DFT results

compound  space group  theory  remark  result
cubic F6 Nb1 Ti1  No. 225  WC  -  unit cell volume 517.5 Å³; number of formula units Z 4
trigonal S1 Se3 Ta1 V1  No. 156  r²SCAN+rVV10  doubtful  cell volume 124.7 Å³; number of atoms in the cell 6
tetragonal As1 H1 Sr1 Zn1  No. 129  r2SCAN  -  unit cell volume (Z = 2) 151.1 Å³
tetragonal Li1 Mn1 Se2  No. 141  r2SCAN  -  unit-cell volume 303.8 Å³; number of formula units Z 4
tetragonal Au5 P1 Si1  No. 123  LDA  -  cell volume (7 atoms) 119.7 Å³
trigonal magnesium bismuthide  -  LDA  -  volume of the conventional unit cell 135.6 Å³; number of formula units Z 1
monoclinic Hg3 S4 Tl2  No. 5  r²SCAN+rVV10  -  cell volume 516.4 Å³; number of formula units Z 2; volume per atom 28.69 Å³
trigonal Cl6 Er1 In1 Pb1  No. 163  r²SCAN+rVV10  -  conventional cell volume (Z = 2) 570.8 Å³
tetragonal Ge2 Pd7 V1  No. 139  MACE-MPA-0 (machine-learned potential)  -  conventional cell volume (20 atoms) 319.7 Å³
tetragonal Cu4 Hg1 P2 Rb1  No. 139  r2SCAN  -  volume of the unit cell 391.5 Å³; number of atoms in the cell 16; volume per atom 24.47 Å³
monoclinic Cl8 K2 Mg2 Pd1  No. 12  PBEsol  -  cell volume (26 atoms) 630.6 Å³
Mg2Hg2Zn3Te7  R3m  HSE06  -  unit cell volume (hexagonal axes) 1351 Å³; number of formula units Z 3
hexagonal Al1 B1 In2 N4  No. 187  PBEsol  -  unit cell volume 96.79 Å³; number of formula units Z 1; volume per atom 12.10 Å³
monoclinic Bi1 Li2 Mn1 S4  No. 10  r2SCAN  -  unit cell volume 152.2 Å³; number of formula units Z 1
monoclinic Li3 Rb1 S4 Ti1  No. 3  r²SCANh  -  unit cell volume (9 atoms) 232.8 Å³; volume per atom 25.87 Å³
BaZnIn2Ge  Imm2  HSE06  -  volume of the conventional unit cell (Z = 2) 263.0 Å³